DFT results

compound  symmetry  functional  atomic volume [Å^3/atom]
La$_{3}$Ni$_{3}$Si$_{2}$  Pnma  r²SCAN  20
Ag$_{2}$AuGa$_{4}$Sr  I4/mmm  GGA-PBEsol  20